Computed values

monoclinic Ba3SrRu2O9 (C2/c, monoclinic) was studied in r2SCAN, where its magnitude of C_Q(Ru) equals 22.4 MHz and its highest pure quadrupole resonance frequency of ruthenium equals 6.35 MHz.
Within r2SCAN, tetragonal Sc4Bi2N (I4/mmm, tetragonal) is found to have a magnitude of C_Q(N) of 0.723 MHz and a highest pure quadrupole resonance frequency of nitrogen of 0.543 MHz.
Within r2SCAN, tetragonal ZrCo2RuB (P4/mmm, tetragonal) is found to have a magnitude of C_Q(Co) of 44.0 MHz, a highest pure quadrupole resonance frequency of cobalt of 9.41 MHz, a Ru-site V_zz of -8.97 ×10²¹ V/m², an EFG asymmetry (Ru) of 0.00, a magnitude of C_Q(Ru) of 99.8 MHz and a highest pure quadrupole resonance frequency of ruthenium of 29.9 MHz.
rhombohedral Ba6SrZr(BO3)6 (R-3, rhombohedral) was studied in r2SCAN, where its magnitude of C_Q(Sr) equals 25.9 MHz, its highest pure quadrupole resonance frequency of strontium equals 4.31 MHz, its Zr-site V_zz equals 1.90 ×10²¹ V/m², its EFG asymmetry (Zr) equals 0.00, its magnitude of C_Q(Zr) equals 8.09 MHz and its highest pure quadrupole resonance frequency of zirconium equals 2.43 MHz.
Within r²SCAN+rVV10, tetragonal RbPdVS4 (I4/mcm, tetragonal) is found to have a magnitude of C_Q(V) of 0.148 MHz, a highest pure quadrupole resonance frequency of vanadium of 0.032 MHz, a S-site V_zz of 11.3 ×10²¹ V/m², an EFG asymmetry (S) of 0.16, a magnitude of C_Q(S) of 18.9 MHz and a highest pure quadrupole resonance frequency of sulfur of 9.50 MHz.
C16H13Cl2N3S (C2/c) was studied in r²SCAN+rVV10, where its magnitude of C_Q(Cl) equals 71.2 MHz and its highest pure quadrupole resonance frequency of chlorine equals 35.7 MHz.
211 MAX phase Cr2AlC was studied in r2SCAN, where its magnitude of C_Q(Al) equals 11.8 MHz, its highest pure quadrupole resonance frequency of aluminum equals 3.54 MHz, its C-site V_zz equals 0.47 ×10²¹ V/m² and its EFG asymmetry (C) equals 0.51.
monoclinic BaPt2AlSn (P2_1/m, monoclinic) was studied in r2SCAN, where its magnitude of C_Q(Al) equals 4.32 MHz, its highest pure quadrupole resonance frequency of aluminum equals 1.30 MHz, its Sn-site V_zz equals 4.24 ×10²¹ V/m² and its EFG asymmetry (Sn) equals 0.20.
Within r²SCAN+rVV10, CaLa2Te3 (P-3m1) is found to have a magnitude of C_Q(La) of 1.50 MHz and a highest pure quadrupole resonance frequency of lanthanum of 0.321 MHz.
orthorhombic BaSrOSe (Pca2_1, orthorhombic) was studied in r²SCAN+rVV10, where its magnitude of C_Q(Sr) equals 75.8 MHz, its highest pure quadrupole resonance frequency of strontium equals 12.6 MHz, its O-site V_zz equals -0.92 ×10²¹ V/m², its EFG asymmetry (O) equals 0.89, its magnitude of C_Q(O) equals 0.566 MHz and its highest pure quadrupole resonance frequency of oxygen equals 0.153 MHz.
triclinic CuVF6 (P-1, triclinic) was studied in r2SCAN, where its magnitude of C_Q(V) equals 5.57 MHz and its highest pure quadrupole resonance frequency of vanadium equals 1.18 MHz.
monoclinic CaSbO2I (P2_1/m, monoclinic) was studied in r2SCAN, where its magnitude of C_Q(Sb) equals 427 MHz, its highest pure quadrupole resonance frequency of antimony equals 121 MHz, its I-site V_zz equals 12.6 ×10²¹ V/m², its EFG asymmetry (I) equals 0.08, its magnitude of C_Q(I) equals 210 MHz and its highest pure quadrupole resonance frequency of iodine equals 62.9 MHz.